GGA-PBEsol predicts that rhombohedral Ag₆AsPO₆ (space group R3, #146) has a unit cell volume (hexagonal axes, Z = 3) of 569.5 Å³.

PET-MAD-S 1.6 (machine-learned potential) gives CsPbI3 (space group P4/mbm) a unit cell volume of 492.2 Å³ and a number of atoms in the cell of 10.

PET-OMat-S (machine-learned potential) predicts that hexagonal SiGe (space group P-6m2, #187) has a unit cell volume of 175.7 Å³ and a number of formula units Z of 4.

GGA-PBEsol predicts that tetragonal Bi₆AuTl₅ (space group I4/mmm, #139) has a unit cell volume of 684.0 Å³, a number of formula units Z of 2 and a volume per atom of 28.50 Å³.